Computed values

At the DFT (r2SCAN) level, tetragonal Cs₃KPt₂H₄ (P4̄m2) shows a unit cell volume of 290.3 Å³ and a number of atoms in the cell of 10.
At the DFT (r2SCAN) level, orthorhombic Ti₆Fe₅Ge (Immm) shows a unit cell volume (24 atoms) of 334.3 Å³.
According to r2SCAN+rVV10, Li2MgSe2 (R3m) has a volume of the unit cell (hexagonal axes, 45 atoms) of 881.5 Å³.
According to LAK, Ag3Ir (Pm-3m) has a unit cell volume (Z = 1) of 71.43 Å³.